First-principles data

Q: What does TM give for TiMoCu in P4/nmm?
A: The unit cell volume is 86.35 Å³ and the number of formula units Z is 2.